DFT results

crystal; symmetry; method; result
CaLaZn4; Immm; r2SCAN meta-GGA; "Ca 3d PDOS at E_F (states/eV/Ca atom) 0.67; La 5d PDOS at E_F (states/eV/La atom) 1.46; La 4f PDOS at E_F (states/eV/La atom) 0.15; Zn 3d PDOS at E_F (states/eV/Zn atom) 0.008"
Ca-Ni-Al compound CaNi₃Al₂; P6/mmm; r2SCAN+rVV10; bulk modulus 120 GPa